Computed values

Compound & Space group & Functional & Unscreened Drude plasma energy [eV] & Smallest principal Drude plasma energy ħω_p [eV] & Lowest plasmon energy [eV] & Total solar absorptance of an opaque surface [%] & Daylight transmittance of a 10 nm film [%] & Width of the hyperbolic frequency range [eV] \\
\hline
YPtCu & P-6m2 & r²SCAN & 4.81 & 4.04 & 11.32 & 42 & 23 & 0.00 \\
LaCeCu2Ge2 & P-3m1 & r²SCAN & 1.63 & 0.83 & 13.75 & 51 & 33 & 0.00 \\